Within r2SCAN+D3, hexagonal Pd2Ge is found to have a net magnetization of 0.00 μB per atom.
Within r2SCAN+U, Fe6Sr4O13 (No. 45) is found to have a net magnetization of 0.00 μB per atom.